First-principles data

Formula	Symmetry	Case	Functional	Remark	Result
AsTeS₂	#1	mobile electrons	r²SCAN + spin-orbit coupling	The undoped crystal's own electrons and holes change the coefficient by 10 μV/K or more up to 10¹⁸ per cm³ at 900 K, and the second set's often at heavier doping and lower temperature too. Those values hang on the gap, and on giving electrons and holes the same relaxation time. r2SCAN usually makes a gap too narrow. HSE06 gives these bands a gap of 1.45 eV	peak τ-scaled power factor σS²/τ at 300 K 8.6 ×10¹⁰ W/(m K² s); peak τ-scaled power factor σS²/τ at 600 K 20 ×10¹⁰ W/(m K² s); peak τ-scaled power factor σS²/τ at 900 K 30 ×10¹⁰ W/(m K² s)
LiFeGa₄O₈	#10	-	r²SCAN+U	-	magnetic moment per atom 0.00 Bohr magnetons per atom
VW₂Mo	#216	-	r2SCAN	-	electron–phonon mass-enhancement parameter λ 0.20; percentage of the electron-phonon coupling constant λ from the three lowest branches 27 %; superconducting Tc 0.00 K; superconducting Tc from anisotropic theory 0.00 K; γ (with electron-phonon mass enhancement) 4.7 mJ/(K² mol of formula units); spin-summed Fermi-level DOS 0.42 per eV per atom
Mg2HgZnSe4	I-42m	(102) surface, ending in Mg2HgZnSe4 over Mg2HgZnSe4, from the bulk band edges	r²SCAN+rVV10	-	surface electron affinity χ 4.57 eV
BiCdSe₂Cl	#12	-	r²SCAN+rVV10	-	mh* (∥ b) 0.41 m₀; hole mass 2° off the a-axis 0.58 m₀; effective hole mass along a direction tilted 2° from the normal to the a–b plane 3.8 m₀
CdUMoO₆	#102	-	HSE06	-	maximum absolute local magnetic moment on U (atomic-sphere integration) 0.87 μ_B; maximum absolute local magnetic moment on Mo (atomic-sphere integration) 0.57 μ_B
SmTi2FeN	P4/mmm	at 3 GPa	PBEsol	-	lattice parameter a 3.989 Å; c lattice constant 4.736 Å; mass density 6.962 g/cc; mean NN distance 2.234 Å; average of the 12 shortest interatomic distances from the Fe site 3.004 Å
NaNd2IrO6	P21/c	-	r²SCAN shifted to the HSE06 gap	-	refractive index at 12° from [001] at a wavelength of 589 nm 2.15; real part of the refractive index at 589 nm with the electric field 21° off the a axis 2.24; refractive index at 589 nm for light polarized along b 2.80
K2TlInI4	P2/m	-	PBEsol	-	ΔEf -1.13 eV per atom
CdPo	F-43m	temperature: 300	Boltzmann equation in r²SCAN+rVV10	-	mean ratio of phonon line width to phonon frequency at 300 K (DFT-BTE, r2SCAN) 3.13 %; relative coherence contribution to the lattice thermal conductivity at 300 K (BTE, r2SCAN) 2.45 %
AgNO₃	#161	-	r2SCAN	-	maximum squared thickness-shear coupling factor 10.6 %; maximum clamped-film piezoelectric constant e31,f 0.46 C/m2; largest piezoelectric energy harvesting (PEH) figure of merit 3.2 GPa
SrPd5Sb2	Immm	-	r2SCAN	-	Pd–Sb nearest-neighbor distance 2.58 Å; Sr–Sb nearest-neighbor distance 3.40 Å